First-principles data

| crystal | symmetry | method | magnetic moment [μB per formula unit] |
|---|---|---|---|
| tetragonal Au5Ge2As3 | #139 | r2SCAN+rVV10 | 0.00 |
| orthorhombic CsNbMoTe4 | #57 | HSE06 | 0.00 |